DFT results

formula & symmetry & functional & result \\
\hline
Cu2AuBiSe4 & I-42m & HSE06 & unit-cell volume (Z = 2) 398.1 Å³ \\
tetragonal PbGeSe2 & P4mm & rVV10 & unit-cell volume 110.3 Å³; number of atoms in the cell 4 \\
monoclinic lithium trivanadate & P21/m & r²SCAN0 & unit-cell volume 264.0 Å³; number of formula units Z 2; volume per atom 11.00 Å³ \\
orthorhombic YTaNb2O6 & Cmcm & r2SCAN & unit-cell volume 509.6 Å³; number of atoms in the cell 40 \\
Sr2Mn3Sb2O2 & I4/mmm & r2SCAN & unit-cell volume 358.4 Å³; number of formula units Z 2 \\
tetragonal NbIr3Al2 & P4/mmm & PBEsol & unit-cell volume (Z = 1) 84.67 Å³ \\
Ag & Fm-3m & r2SCAN & unit-cell volume 69.28 Å³; number of atoms in the cell 4; volume per atom 17.32 Å³ \\
orthorhombic Zn2CdS3 & Cmc21 & MACE-MPA-0+D3(BJ) (machine-learned potential) & unit-cell volume (24 atoms) 509.5 Å³ \\